DFT results

r²SCAN predicts that CrFeBe₄ (P-3m1) has a density of 4.41 g/cm³, an energy above competing phases of 50 meV/atom, a cohesive energy of 4.10 eV/atom and a states at Fermi level of 0.27 per eV per atom.
PBEsol gives RhAl₃ (Pm-3m) a Drude plasma energy (mean over directions) of 5.679 eV, a resistivity times mean free path, ρλ (mean over directions) of 12.32 10⁻¹⁶ Ω m², a Poisson's ratio (Hill average) of 0.341, a longitudinal speed of sound in a polycrystal of 6.353 km/s, a transverse speed of sound in a polycrystal of 3.119 km/s and an elastic Debye temperature of 430.8 K.
r²SCAN gives BaP3 (C2/m) a density of 3.88 g/cm³, an energy above competing phases of 34 meV/atom and a cohesive energy of 3.85 eV/atom.
LDA predicts that CaCu₅ (P6/mmm) (lattice fixed to that of SrCu₅) has a lowest optical phonon at the zone centre (negative if imaginary) of 98.01 cm⁻¹.